Computed values

PET-MAD-S 1.6 (machine-learned potential) run on As (R-3m) finished: volume of the unit cell (hexagonal axes) = 59.89 Å³, number of atoms in the cell = 3
hybrid DFT (HSE06) run on Lu2MgS4 (Pnma) finished: unit cell volume = 660.0 Å³, number of formula units Z = 4, volume per atom = 23.57 Å³